Formula, Space group, Functional, Result
Ta₄CoGe, P4/mcc, DFT-r2SCAN, (ρλ)_max (worst transport axis) 27.8 ×10⁻¹⁶ Ω m²
Au₈Ga₂Si, C2/m, DFT-r2SCAN, (ρλ)_max (worst transport axis) 18.4 ×10⁻¹⁶ Ω m²
Ti₂Co₃Ga₂, R-3m, DFT-r2SCAN, (ρλ)_max (worst transport axis) 32.0 ×10⁻¹⁶ Ω m²
BiCoRhO₆, P312, r2SCAN+U, (ρλ)_max (worst transport axis) 53.6 ×10⁻¹⁶ Ω m²; spin polarization of the current 19 %
CaCu₃Se₃, R-3, DFT-r2SCAN, (ρλ)_max (worst transport axis) 43.0 ×10⁻¹⁶ Ω m²
Sr2Ag4In3Ga, P-4m2, DFT-r2SCAN, (ρλ)_max (worst transport axis) 22.3 ×10⁻¹⁶ Ω m²
Y₃Pt₃InSn₂, Amm2, DFT-r2SCAN, (ρλ)_max (worst transport axis) 45.5 ×10⁻¹⁶ Ω m²
Y₃Mg₃Rh₂Pt, P-62m, DFT-r2SCAN, (ρλ)_max (worst transport axis) 22.4 ×10⁻¹⁶ Ω m²
Co2Ni, Pnma, DFT-r2SCAN, (ρλ)_max (worst transport axis) 8.55 ×10⁻¹⁶ Ω m²; spin polarization of the current 66 %
ScCoGa₂, Pnma, DFT-r2SCAN, (ρλ)_max (worst transport axis) 46.3 ×10⁻¹⁶ Ω m²
Sc₆As₅S, C2/m, DFT-r2SCAN, (ρλ)_max (worst transport axis) 31.9 ×10⁻¹⁶ Ω m²
Y4CoAg3, P4/mmm, DFT-r2SCAN, (ρλ)_max (worst transport axis) 16.3 ×10⁻¹⁶ Ω m²; spin polarization of the current 25 %
Sc₃ZrRh₄, R-3m, DFT-r2SCAN, (ρλ)_max (worst transport axis) 11.2 ×10⁻¹⁶ Ω m²
PdIn3Sn, C2/m, DFT-r2SCAN, (ρλ)_max (worst transport axis) 16.5 ×10⁻¹⁶ Ω m²
Cu₃S₂Cl₂, P2/m, DFT-r2SCAN, (ρλ)_max (worst transport axis) 126 ×10⁻¹⁶ Ω m²
ZrRh, Cmcm, DFT-r2SCAN, (ρλ)_max (worst transport axis) 42.2 ×10⁻¹⁶ Ω m²
TiTa₆Mo₂, C2/m, DFT-r2SCAN, (ρλ)_max (worst transport axis) 14.5 ×10⁻¹⁶ Ω m²
Y₃Ni₁₁Ge₄, P6₃/mmc, DFT-r2SCAN, (ρλ)_max (worst transport axis) 24.0 ×10⁻¹⁶ Ω m²
Sr2MgAu3As4, P-4m2, DFT-r2SCAN, (ρλ)_max (worst transport axis) 170 ×10⁻¹⁶ Ω m²
NbMnNi₂, P4/mmm, DFT-r2SCAN, (ρλ)_max (worst transport axis) 16.2 ×10⁻¹⁶ Ω m²; spin polarization of the current -51 %
LaNi4Ga6, P-6m2, DFT-r2SCAN, (ρλ)_max (worst transport axis) 18.6 ×10⁻¹⁶ Ω m²
Ta4GeSiC2, P-6m2, DFT-r2SCAN, (ρλ)_max (worst transport axis) 16.6 ×10⁻¹⁶ Ω m²
Ca₂Pd₃Al₅, Ibam, DFT-r2SCAN, (ρλ)_max (worst transport axis) 21.5 ×10⁻¹⁶ Ω m²
CaRhAlSi₂, I-4m2, DFT-r2SCAN, (ρλ)_max (worst transport axis) 29.5 ×10⁻¹⁶ Ω m²
Fe₂RhPt, Cmmm, DFT-r2SCAN, (ρλ)_max (worst transport axis) 19.0 ×10⁻¹⁶ Ω m²
Ba₃Sr₃In₂Ga, P-62m, DFT-r2SCAN, (ρλ)_max (worst transport axis) 109 ×10⁻¹⁶ Ω m²; spin polarization of the current -10 %
AuIn₂Se₄, I-4, r2SCAN+rVV10, (ρλ)_max (worst transport axis) 26.9 ×10⁻¹⁶ Ω m²
Mg₃Pd₂, R-3, DFT-r2SCAN, (ρλ)_max (worst transport axis) 14.4 ×10⁻¹⁶ Ω m²
LaAg₂GaSn, P4/nmm, DFT-r2SCAN, (ρλ)_max (worst transport axis) 24.8 ×10⁻¹⁶ Ω m²
YPd3Au3, R-3, DFT-r2SCAN, (ρλ)_max (worst transport axis) 20.1 ×10⁻¹⁶ Ω m²
Fe5Al4, I4/mmm, DFT-r2SCAN, (ρλ)_max (worst transport axis) 13.8 ×10⁻¹⁶ Ω m²; spin polarization of the current 69 %
Sr₂SnBiN, P4/mmm, r2SCAN+rVV10, (ρλ)_max (worst transport axis) 28.9 ×10⁻¹⁶ Ω m²